{"compound": "Fe7Rh2Ga", "space_group": "P4/mmm", "method": "r²SCAN", "unit cell volume (Z = 1) [Å³]": 124.2}
{"compound": "HgAs2O6", "space_group": "P-31m", "method": "PET-OMat-S (machine-learned potential)", "unit cell volume [Å³]": 108.7, "number of formula units Z": 1}
{"compound": "Pd2CuSn", "space_group": "P4/mmm", "method": "HSE", "unit cell volume (4 atoms) [Å³]": 61.80}
{"compound": "Zr2TaC3", "space_group": "C2/m", "method": "GGA-PBE", "unit cell volume (Z = 4) [Å³]": 296.2}
{"compound": "Ba4SiCl4", "space_group": "C2/m", "method": "r²SCAN", "unit cell volume (Z = 2) [Å³]": 727.4}
{"compound": "Ga2AlAs2Bi", "space_group": "P3m1", "method": "PET-OMAD-S (machine-learned potential)", "unit cell volume (Z = 2) [Å³]": 306.5}
{"compound": "MAX-phase Zr2GaC", "method": "GGA-PBEsol", "unit cell volume (8 atoms) [Å³]": 132.9}
{"compound": "W4Ni5Pt3", "space_group": "P2", "method": "r²SCAN", "unit cell volume [Å³]": 160.6, "number of atoms in the cell": 12, "volume per atom [Å³]": 13.38}
{"compound": "Cs2HgSn3Se8", "space_group": "P2_12_12_1", "method": "vdW-DF2", "unit cell volume (56 atoms) [Å³]": 2131}
{"compound": "thortveitite-type Sc2Si2O7", "method": "MS1", "unit cell volume [Å³]": 258.0, "number of formula units Z": 2, "volume per atom [Å³]": 11.73}
{"compound": "ordered Ba0.5Sr0.5As", "space_group": "P-6m2", "method": "OFR2", "unit cell volume [Å³]": 131.0, "number of atoms in the cell": 4}
{"compound": "AlAg", "space_group": "P4/mmm", "method": "EAM (force field)", "unit cell volume [Å³]": 33.48, "number of atoms in the cell": 2}
{"compound": "SrAgZn", "space_group": "P-62m", "method": "GGA-PBEsol", "unit cell volume (Z = 3) [Å³]": 213.1, "volume per atom [Å³]": 23.68}
{"compound": "Ti2NbCo3", "space_group": "Imma", "method": "r²SCAN", "unit cell volume [Å³]": 330.7, "number of formula units Z": 4, "volume per atom [Å³]": 13.78}
{"compound": "Nb2Ag", "space_group": "I4/mmm", "method": "r²SCAN", "unit cell volume (6 atoms) [Å³]": 106.0}
{"compound": "TaRuCo", "space_group": "P6_3/mmc", "method": "MACE-MPA-0 (machine-learned potential)", "unit cell volume [Å³]": 84.41, "number of formula units Z": 2, "volume per atom [Å³]": 14.07}
{"compound": "InGa2", "space_group": "I4/mmm", "method": "r²SCAN", "unit cell volume [Å³]": 124.3, "number of atoms in the cell": 6, "volume per atom [Å³]": 20.72}
{"compound": "Hf2Ru4CdTe", "space_group": "I4_1/amd", "method": "GGA-PBEsol", "unit cell volume [Å³]": 515.2, "number of formula units Z": 4, "volume per atom [Å³]": 16.10}
{"compound": "Ba2ZrTiO6", "space_group": "Fm-3m", "method": "GGA-PBE", "unit cell volume [Å³]": 559.8, "number of formula units Z": 4}
{"compound": "SnGe2S3", "space_group": "Cm", "method": "GGA-PBEsol", "unit cell volume (Z = 2) [Å³]": 251.2}
{"compound": "AlVO(BO3)", "space_group": "Pnma", "method": "r²SCAN+U", "unit cell volume [Å³]": 258.2, "number of atoms in the cell": 28}
{"compound": "Ti2Mo8AlNi", "space_group": "P-1", "method": "HSE", "unit cell volume (12 atoms) [Å³]": 181.0, "volume per atom [Å³]": 15.09}
{"compound": "Th2ZrB6C3", "space_group": "P6/mmm", "method": "r²SCAN", "unit cell volume [Å³]": 136.9, "number of formula units Z": 1}
{"compound": "InAl3P2As2", "space_group": "R3m", "method": "GFN1-xTB (tight binding)", "unit cell volume (hexagonal axes) [Å³]": 1086, "number of atoms in the cell": 48}